| Formula | Space group | Theory | Result |
|---|---|---|---|
| YPt2InP | P4/nmm | GGA-PBEsol | volume of the conventional unit cell 191.3 Å³; number of atoms in the cell 10; volume per atom 19.13 Å³ |
| Sb4SeTe | P-3m1 | SevenNet-0 (machine-learned potential) | cell volume V (12 atoms) 374.2 Å³ |
| O4ScTa | Cmc21 | r²SCAN | conventional cell volume 303.4 Å³; number of formula units Z 4 |
| AgAlSe2 | P42/m | r²SCAN | unit cell volume (Z = 2) 240.1 Å³ |
| Nd2O7Sn2 | P21/c | r²SCAN | volume of the unit cell 629.6 Å³; number of atoms in the cell 44 |
| AlInSb2 | R3m | SevenNet-0 (machine-learned potential) | unit cell volume (hexagonal axes, 12 atoms) 398.7 Å³ |
| GeInIr | Pnma | r²SCAN | conventional cell volume 209.2 Å³; number of formula units Z 4 |
| Br | Cmcm | rev-vdW-DF2 | conventional cell volume 249.9 Å³; number of atoms in the cell 8 |
| perovskite CuF3Rb | I4/mcm | HSE | cell volume V (Z = 4) 302.8 Å³ |
| O4Te10Th3Y3 | Amm2 | r2SCAN+rVV10 | conventional cell volume 986.8 Å³; number of formula units Z 2 |
| Ho2CN2O2 | P-3m1 | MACE-MPA-0 (machine-learned potential) | unit cell volume (Z = 1) 96.99 Å³ |
| FNbO4Zr | C2/m | r²SCAN | volume of the unit cell 487.8 Å³; number of atoms in the cell 28 |
| Hf2PtS8Zr | P3m1 | r2SCAN+rVV10 | unit cell volume 257.8 Å³; number of formula units Z 1 |
| Ge2NbO8Sc | I-4 | SevenNet-l3i5+D3(BJ) (machine-learned potential) | unit cell volume (24 atoms) 245.1 Å³ |
| AlGaAs2 | Pmc21 | GFN1-xTB (tight binding) | unit cell volume 182.4 Å³; number of formula units Z 2 |
| Br3Pt | P321 | r²SCAN | unit cell volume (12 atoms) 330.3 Å³ |